Computed values

- Sc3As2Se [Immm]: r²SCAN C_abs/V of a small sphere in water (400–700 nm) 11 μm²/μm³, C_abs/V of a small sphere in water (700–1350 nm) 12 μm²/μm³
- Hf2Co3Ga [P63/mmc, #194]: r²SCAN C_abs/V of a small sphere in water (400–700 nm) 12 μm²/μm³, C_abs/V of a small sphere in water (700–1350 nm) 3.7 μm²/μm³